We ran r2SCAN+SOC on the (010) surface of V4W5 in C2/m (6.5 Å film) and found that its mean density of states in a window of roughly ±0.2 eV centred on EF is 1.055 states/eV per atom.

When a (001) film of Ta2Pt4Ni3 (about 8 Å thick (on the ordered crystal's own axes), with Cu for the outermost Ni) is calculated with v2-sregTM, the mean density of states in a window of roughly ±0.2 eV centred on EF is 0.796 states/eV per atom.